crystal, symmetry, method, result
Pt2Mo-type MoNi2, -, r²SCAN, incompressibility 257 GPa
Al4 Ca1 Pt2, Pnma, r²SCAN, width of the hyperbolic region 0.00 eV; average interband contribution to Im(ε) in the 800–2500 nm range 52